DFT results

When silver bismuth selenide (Ag3BiSe4) (C2/m, No. 12) is calculated with r2SCAN meta-GGA, the density of states within about 0.2 eV of the Fermi level is 0.378 states/eV per atom.

We ran r²SCAN+rVV10 shifted to the HSE06 gap on Sn3As2S6 (P-3, No. 147) and found that its computed onset above band gap is 0.60 eV, its onset of direct absorption at 10 per μm is 1.88 eV, its direct absorption at 589 nm is 26 per μm and its efficiency of an ideal solar cell 0.5 μm thick by direct absorption is 15.3 %.